Task: estimate the r²SCAN result for orthorhombic Rb2HfS3 (Pnma, no. 62).
Answer: unit cell volume 741.8 Å³, number of formula units Z 4 and volume per atom 30.91 Å³